Calculations on LaCu<sub>2</sub>Au<sub>4</sub> (Pnma) with r2SCAN yield a net magnetic moment μ of 0.00 μB per atom.
Calculations on TmIrSn (P-62m) with r2SCAN yield a temperature coefficient of resistance (TCR) at room temperature of 0.34 % per K, a 77 K resistivity of 9.8 μΩ·cm, a lowest 8 nm nanowire resistivity among the three axes at room temperature of 34 μΩ·cm, a current-weighted carrier mean free path ℓ (300 K) of 5.5 nm, a τ<sub>Drude</sub> (300 K) of 7.9 fs and a κ<sub>el</sub> at room temperature from the Wiedemann–Franz relation of 16 W/m·K.
With r²SCAN+rVV10, we obtain for the (10-14) face of Sb<sub>7</sub>Te (R3m) a surface energy per unit area of 0.38 J m⁻².
Calculations on ordered MgGeSb<sub>0.5</sub>As<sub>1.5</sub> (C2) with r2SCAN yield an electron effective mass m* of 0.10 m₀.